Simulation summary

r2SCAN+rVV10 gives the (001) surface of RbNb₄Br₁₁ (Pmma) (top layer half a layer of Rb, then Br, from the bulk band edges) a surface ionisation energy of 4.37 eV.
HSE gives the (201̄) surface of AsTeSe (C2/m) (top layer Se, then Te, from the bulk band edges) a surface ionisation energy of 4.75 eV.
r²SCAN predicts that the (100) surface of Zn₄P₆N₁₂S (I4̄3m) (top layer half a layer of P, then 2 Zn, from the bulk band edges) has a surface ionisation energy of 6.72 eV.
r²SCAN predicts that the (311) surface of Nd₂PdO₄ (Cmce) (remark: 4f levels left out) has a surface ionisation energy of 4.99 eV.
r2SCAN+rVV10 predicts that the (01-15) surface of C18H6Ca3O12 (R-3) (ending in O (out of CO3) over CO2 (out of CO3), H and HC3O, from the bulk band edges) has a surface ionisation energy of 7.39 eV.
HSE predicts that the (111) surface of orthorhombic SrCuO₂ (top layer O, then Cu, from the bulk band edges) has a surface ionisation energy of 4.72 eV.
HSE gives the (112̄0) surface of 8H-SiC (top layer SiC, then SiC, from the bulk band edges) a surface ionisation energy of 6.51 eV. As measured, SiC (cubic, F-43m) has a surface ionisation energy of 7 eV (photoemission threshold).
r²SCAN gives the (103) surface of Be₂Si₅N₈ (P4̄2m) a surface ionisation energy of 6.04 eV.
r2SCAN+rVV10 predicts that the (101̄) surface of KAl₂Br₇ (P2₁/c) (top layer half a layer of Br, then Br, half a layer of Br and AlBr, from the bulk band edges) has a surface ionisation energy of 7.62 eV.
HSE predicts that the (100) surface of Ti₂VO₅ (C2/c) (top layer O, then Ti, from the bulk band edges) has a surface ionisation energy of 4.88 eV.
HSE predicts that the (101̄1) surface of Sr₆Ni₅O₁₅ (R32) (top layer O, then O and SrNi, from the bulk band edges) has a surface ionisation energy of 5.47 eV.
r2SCAN+rVV10 gives the (116) surface of Zn₃TeS₂ (I4̄m2) a surface ionisation energy of 5.78 eV.